Computed values

Within DFT-HSE06, FrPu2Cl6 (space group C2/m) is found to have a calculated least direct gap of 0.64 eV.